Calculated properties

At the DFT (r2SCAN) level, Nb3RhN in Cmcm shows a lightness in the CIE L*a*b* color space of 81, an a* of -1, a b* value of 4 and a chroma C* of 4. According to DFT (r2SCAN), TiNbMoRh in P4mm has a lightness in the CIE L*a*b* color space of 84, an a* of 0.00, a b* value of 6 and a chroma C* of 6. At the DFT (r2SCAN) level, Sc2PdSn in P21/m shows a lightness in the CIE L*a*b* color space of 76, an a* of 2, a b* value of 8 and a chroma C* of 9. At the DFT (r2SCAN) level, orthorhombic Ca₂Ni₂Au in Immm shows a lightness in the CIE L*a*b* color space of 77, an a* of -2, a b* value of 0.00 and a chroma C* of 2. At the DFT (r2SCAN) level, ZrTiRh6 in P63/mmc shows a lightness in the CIE L*a*b* color space of 82, an a* of -2, a b* value of 0.00 and a chroma C* of 2. According to DFT (r2SCAN), orthorhombic NbVNiRh in Pmmm has a lightness in the CIE L*a*b* color space of 82, an a* of 3, a b* value of 2 and a chroma C* of 3. According to DFT (r2SCAN), orthorhombic La₂Ag₃Al in Fmmm has a lightness in the CIE L*a*b* color space of 82, an a* of 0.00, a b* value of 12 and a chroma C* of 12. According to DFT (r2SCAN), cubic ZnGa₅O₈ in F4̄3m has a lightness in the CIE L*a*b* color space of 20, an a* of 30, a b* value of -6 and a chroma C* of 30. According to DFT (r2SCAN), Fe8Si in I4/mmm has a lightness in the CIE L*a*b* color space of 80, an a* of 1, a b* value of 4 and a chroma C* of 4. According to DFT (r2SCAN), Zr5Sn3N in P63/mcm has a lightness in the CIE L*a*b* color space of 74, an a* of 0.00, a b* value of 0.00 and a chroma C* of 0.00. According to DFT (r2SCAN), tetragonal Mg₃Pd₂Zn in P4/mmm has a lightness in the CIE L*a*b* color space of 88, an a* of -2, a b* value of -1 and a chroma C* of 2. According to DFT (r2SCAN), CaAg7Ga5 in Imm2 has a lightness in the CIE L*a*b* color space of 89, an a* of -1, a b* value of 3 and a chroma C* of 4. At the DFT (r2SCAN) level, rhombohedral LaIrPd₂Al₄ in R3̄m shows a lightness in the CIE L*a*b* color space of 76, an a* of -5, a b* value of 6 and a chroma C* of 8. According to DFT (r2SCAN), orthorhombic ScZr₂Zn₂ in Cmcm has a lightness in the CIE L*a*b* color space of 79, an a* of -1, a b* value of 0.00 and a chroma C* of 1. At the DFT (r2SCAN) level, ZrTi2In in P4/mmm shows a lightness in the CIE L*a*b* color space of 79, an a* of -2, a b* value of 3 and a chroma C* of 4. At the DFT (r2SCAN) level, RhIrZn4Ge2 in P-6m2 shows a lightness in the CIE L*a*b* color space of 74, an a* of 0.00, a b* value of -5 and a chroma C* of 5. According to DFT (r2SCAN), BaPtAl3 in I4mm has a lightness in the CIE L*a*b* color space of 82, an a* of 2, a b* value of 11 and a chroma C* of 11. At the DFT (r2SCAN) level, monoclinic Ca₃Cu₃Zn in C2/m shows a lightness in the CIE L*a*b* color space of 86, an a* of -3, a b* value of 8 and a chroma C* of 8. According to DFT (r2SCAN), monoclinic La₂Rh₃Cu₇ in P2/m has a lightness in the CIE L*a*b* color space of 82, an a* of 0.00, a b* value of 5 and a chroma C* of 5. According to DFT (r2SCAN), tetragonal TiTaFe₂ in P4/mmm has a lightness in the CIE L*a*b* color space of 78, an a* of 1, a b* value of 1 and a chroma C* of 1. At the r²SCAN+rVV10 level, monoclinic In₂Se in C2/m shows a lightness in the CIE L*a*b* color space of 79, an a* of -3, a b* value of -4 and a chroma C* of 5. According to DFT (r2SCAN), Cu3Au2Zn2 in C2/m has a lightness in the CIE L*a*b* color space of 88, an a* of 0.00, a b* value of 18 and a chroma C* of 18. At the DFT (r2SCAN) level, orthorhombic Pd₅Ge in Cmmm shows a lightness in the CIE L*a*b* color space of 82, an a* of 2, a b* value of 3 and a chroma C* of 4. At the DFT (r2SCAN) level, hexagonal Ti₂Co₃Si in P6₃/mmc shows a lightness in the CIE L*a*b* color space of 80, an a* of 0.00, a b* value of -3 and a chroma C* of 3. According to DFT (r2SCAN), E-phase TiNiSi has a lightness in the CIE L*a*b* color space of 78, an a* of -1, a b* value of 2 and a chroma C* of 2. At the DFT (r2SCAN) level, hexagonal Y₃Mg₃Rh₂Pt in P6̄2m shows a lightness in the CIE L*a*b* color space of 80, an a* of 1, a b* value of 0.00 and a chroma C* of 1. According to DFT (r2SCAN), orthorhombic TaNb₂Pd in Cmmm has a lightness in the CIE L*a*b* color space of 84, an a* of 1, a b* value of 7 and a chroma C* of 7. At the DFT (r2SCAN) level, orthorhombic ScNiRh in Imma shows a lightness in the CIE L*a*b* color space of 84, an a* of -1, a b* value of 2 and a chroma C* of 2. According to DFT (r2SCAN), orthorhombic RhZn₆ in Cmmm has a lightness in the CIE L*a*b* color space of 75, an a* of 2, a b* value of -3 and a chroma C* of 3. At the DFT (r2SCAN) level, hexagonal CaRh₂In₉ in P6/mmm shows a lightness in the CIE L*a*b* color space of 85, an a* of -1, a b* value of 2 and a chroma C* of 2. According to DFT (r2SCAN), trigonal Pa₂CH₂ in P3̄m1 has a lightness in the CIE L*a*b* color space of 68, an a* of 3, a b* value of 0.00 and a chroma C* of 3. According to r²SCAN+rVV10, monoclinic Ba₂Au₂Sb in C2/m has a lightness in the CIE L*a*b* color space of 70, an a* of -1, a b* value of 0.00 and a chroma C* of 1.